formula & space group & system & theory & remark & result \\
\hline
IrNaFr2F6 & Fm-3m & - & r2SCAN shifted to the HSE06 gap + SOC & - & direct absorption onset at α = 10 μm⁻¹ 8.62 eV; absorption coefficient at 589 nm from direct transitions 0.00 per μm; ideal solar cell efficiency for a 0.5 μm thick absorber with direct absorption only 0.0 % \\
CaGeTe2 & Pm & - & r2SCAN+rVV10 and r2SCAN & - & maximum e_33 over all directions 1.17 C/m2; largest longitudinal piezoelectric modulus d 24.8 pC/N; largest shear component of the piezoelectric strain tensor 63.2 pC/N; absolute value of the hydrostatic piezoelectric modulus d_h 9.9 pC/N; effective g_33 along the optimum direction 87.1 mV m/N; max. coupling kt² 6.7 % \\
SrHI homobilayer & - & - & r2SCAN+rVV10 & - & ideal work of separation 0.25 J/m^2; interlayer shear stiffness 24.5 GPa/nm; interlayer gap between outermost atomic planes 2.903 Å \\
BaN3Cl & P2_1/m & electron transport & r2SCAN + SOC & - & Seebeck coefficient (1e+18 cm⁻³ doping, 600 K) -599 μV/K; Seebeck coefficient (1e+19 cm⁻³ doping, 600 K) -402 μV/K; Seebeck coefficient (1e+20 cm⁻³ doping, 600 K) -211 μV/K; Seebeck coefficient (1e+21 cm⁻³ doping, 600 K) -59 μV/K \\
Sn2ZrF8 & C2/m & - & HSE06+BSE & - & exciton binding energy (lowest direct state) 1.030 eV; lowest bright exciton energy 4.291 eV; n at 589 nm including e–h interaction 1.901 \\
TiGe (101) surface & Pnma & slab: large & r²SCAN & - & E_ad of F using r²SCAN -2.80 eV \\
TaTiBa2O6 & P4/mmm & - & r²SCAN & - & bulk modulus B_0 173 GPa \\
HgP4 & P-3m1 & - & HSE06 & - & computed minimum direct band gap 0.83 eV \\
NpTl3F7 & Cm & - & r²SCAN & - & E_above_hull 2 meV per atom; atomization energy per atom 4.41 eV atom⁻¹; ρ_calc 7.30 g/cm3; energy of formation including the spin-orbit interaction -2.831 eV atom⁻¹ \\
CaTi2Rh3 & P4/mmm & - & r²SCAN & - & V_zz(Ca) -4.65 ×10²¹ V/m²; η of the EFG at Ca 0.00; magnitude of the Ca quadrupole coupling constant 4.59 MHz; highest ν_NQR(Ca) 0.984 MHz; V_zz(Ti) 0.33 ×10²¹ V/m²; η of the EFG at Ti 0.00 \\
CrGa4 & Im-3m & (211) surface, ending in CrGa2 over 2 Ga & r²SCAN & - & vacuum work function 4.19 eV \\
La5Y2In4 & P2/m & - & r²SCAN & - & elastic constant C11 80.9 GPa; elastic constant C12 22.4 GPa; elastic constant C13 27.6 GPa; elastic constant C22 73.0 GPa; elastic constant C23 30.3 GPa; elastic constant C33 84.3 GPa \\
cubic W2HfO8 & - & H_i & r2SCAN with HSE06 band edges & - & (+/0) charge transition level above the VBM 4.09 eV; (+/0) charge transition level below the CBM 1.34 eV; (0/-) charge transition level above the VBM 4.29 eV; (0/-) charge transition level below the CBM 1.15 eV \\
InZnOF3 & Amm2 & - & r2SCAN+rVV10 & - & magnetization M 0.00 Bohr magnetons per atom \\
amorphous Hf0.5Si0.29La0.21Ox & - & - & r2SCAN+rVV10 & a learned potential made the glass & Born effective charge averaged over Hf atoms 4.76 e; Born effective charge averaged over La atoms 4.15 e; Born effective charge averaged over O atoms -2.24 e; Born effective charge averaged over Si atoms 3.41 e \\
V4Zn2O9 & C2/c & - & r2SCAN+U+rVV10 & the magnetic order is undecided & maximum atomic magnetic moment μ_max 1.47 μ_B; J_s 0.00 T; FM stabilisation energy against the most favourable competing order -5 meV per magnetic atom \\